Simulation summary

r2SCAN gives La4Mg3Al in R-3m an absorption of a small sphere in water (400 to 700 nm) of 17 μm²/μm³ and an absorption of a small sphere in water (700 to 1350 nm) of 4.5 μm²/μm³. HSE06 predicts that NbK5O4Cl2 in Amm2, No. 38 has a calculated least direct gap of 5.39 eV and a calculated band gap with spin-orbit coupling of 5.35 eV. TM predicts that the (11-20) surface of AuIn2SnBi in P3m1 (6.8 Å film) (remark: doubtful: it includes the strain energy of another functional's geometry) has a surface energy of 0.55 J/m². r2SCAN+rVV10 shifted to the HSE06 gap predicts that C12H12N4 in P2_1/c, No. 14 has a refractive index at 589 nm (at 16° from c) of 1.72, a refractive index at 589 nm (along b) of 1.85 and a refractive index at 589 nm (at 10° from a) of 1.93. r2SCAN predicts that the GaIn2Sc3(110) surface in P4/mmm, No. 123 (top layer GaIn2Sc3, then GaIn2Sc3) has a work function of 3.77 eV. HSE06 predicts that Al4CaSr3O10 in P1, No. 1 has a density of 4.277 g/cm³, a mean distance to the nearest neighbour of 1.952 Å, a lattice constant a of 5.312 Å, a lattice constant b of 5.447 Å, a lattice constant c of 8.531 Å and a mean distance from Ca to its 7 nearest neighbours of 2.440 Å. r2SCAN predicts that Co8Si in I4/mmm, No. 139 has an electrons per atom (filled shells, Co 3d) of 7.8, a band centre from the Fermi level (filled shells, Co 3d) of -2.95 eV, an electrons per atom (filled shells, Si 3p) of 3.3 and a band centre from the Fermi level (filled shells, Si 3p) of -5.10 eV. PET-OMat-S (machine-learned potential) gives Sc2RuZn4 in P4/nmm a volume of 16.5 Å³ per atom.